Simulation summary

crystal	space group	theory	mean interband ε2 from 800 to 2500 nm
SrLaPtAu	Amm2	DFT-r2SCAN	24
Zr$_{3}$Ni$_{7}$P$_{4}$	C2/m	DFT-r2SCAN	32
Ti$_{2}$CoNi	P4/mmm	DFT-r2SCAN	31
Sc$_{4}$Ru$_{5}$Ga	P4/mmm	DFT-r2SCAN	19
BaAgGe	Imm2	DFT-r2SCAN	12
CaYB$_{12}$	Fm$\bar{3}$m	DFT-r2SCAN	8.9
HfZrNb2Ge2	I4mm	DFT-r2SCAN	32
CuAsTe	Pnma	DFT-r2SCAN	13
Fe$_{2}$Pd$_{3}$Ag	P4/mmm	DFT-r2SCAN	25
Co4ZnGa5	P4/mmm	DFT-r2SCAN	37
Ti$_{2}$Mn	I4/mmm	DFT-r2SCAN	26
TiNbRhIr	I$\bar{4}$m2	DFT-r2SCAN	27